Q: What does r²SCAN+U give for K3Na3NiF8 (R-3m)?
A: The density-of-states mass of conduction electrons is 5.6 m_e, the 300 K effective density of conduction-band states NC is 3.4e+20 per cm³, the spacing of the two lowest conduction bands in the spin channel of the CBM is 0.06 eV, the E_CBM(opposite spin) − E_CBM is 0.01 eV, the mh* (DOS) is 28 m_e and the Nv at 300 K is 3.6e+21 per cm³.

Q: What does HSE06 hybrid DFT give for InSn₂Bi (I4̄2d)?
A: The theoretical bandgap is 0.00 eV.

Task: estimate the r²SCAN+rVV10 and r²SCAN result for Bi₃InS₆ (R3m).
Answer: maximum thickness-shear-mode (TSM) coupling coefficient k² 20.1 %, maximum clamped-film piezoelectric constant e31,f 2.35 C m⁻² and energy-harvesting figure of merit FOM_max 9.8 GPa

Q: What does r2SCAN meta-GGA give for interstitial O in Zr5Ge4 (P63/mcm)?
A: The binding energy (BE) of one additional O atom is 2.31 eV, the ΔV on adding one O atom is 10.8 Å^3 and the M_tot(host cell + one O atom) − M_tot(host cell) is 0.00 Bohr magnetons.

Task: estimate the r2SCAN meta-GGA result for Ba₂CaSeO₆ (Fm3̄m) (for T = 600 K).
Answer: median mean free path of heat carriers 21 nm, median speed of heat-carrying phonons 2.9 km s⁻¹ and median heat-carrier lifetime 5.7 ps

Q: What does r2SCAN meta-GGA give for La₈RhIr₅ (I4̄)?
A: The Vzz at the Rh nucleus is -10.6 ×10²¹ V/m² and the Rh-site field-gradient asymmetry parameter is 0.00.

Q: What does r²SCAN+rVV10 give for amorphous Al₀.₆₆Na₀.₃₄O₁.₁₆ (remark: a learned potential made the glass)?
A: The density is 2.674 g/cm³, the Young's modulus (Y) is 88.643 GPa, the average coordination number of the cations is 4.475, the bond length (mean) is 2.022 angstrom and the ΔEf is -2.932 eV per atom.

Q: What does MACE-MPA-0 (machine-learned potential) give for InGa₂AlSb₄ (Amm2)?
A: The bulk modulus B is 47 GPa.

Task: estimate the r2SCAN meta-GGA result for gamma-Si₃N₄.
Answer: position of the strongest Raman peak 527 cm-1, integrated intensity of the strongest Raman line as a percentage of the total 46, Raman scattering efficiency S of the strongest mode 23 ×10⁻⁹ per cm per sr, sum of the scattering efficiencies of all Raman lines 50 ×10⁻⁹ per cm per sr and Tr(ε∞)/3 4.90
In the lab, Si3N4 (amorphous) shows an electronic permittivity of 3.8.

Task: estimate the DFT (PBEsol) result for scheelite-type ScVO4 (I41/a) (+1.5% biaxial strain in the (001) plane).
Answer: E_strained − E_unstrained 4.665 meV per atom and ⟨σ∥⟩ (tension positive) 4.694 GPa

Q: What does r2SCAN meta-GGA give for La4InGa3 (R-3m)?
A: The E_f is -0.62 eV per atom.

Q: What does r²SCAN with HSE06 band edges give for Li on Sr's site in SrBi6O4(PO4)4 (P-1) (remark: further charges may be stable)?
A: The ZPL (e⁻ capture at q = 0) is 4.10 eV, the relaxation energy for electron capture in charge state 0 is 1.36 eV, the mean phonon energy Eph for capture of an electron by the 0 charge state is 67 meV, the configuration-coordinate crossing-point barrier for electron capture by the 0 charge state is 1.38 eV, the peak photon energy emitted if electron capture by the 0 charge state is radiative is 2.74 eV and the spectral width of the emission at T = 300 K (e⁻ capture, initial q = 0) is 0.76 eV.